First-principles data

Q: What does r²SCAN on a learned potential's paths give for La vacancy diffusion in rhombohedral La3YO6 (R-3, rhombohedral) (ion charge: 3, path: the easiest)?
A: The E_m (hops between the migrating species' own sites only) is 2.08 eV.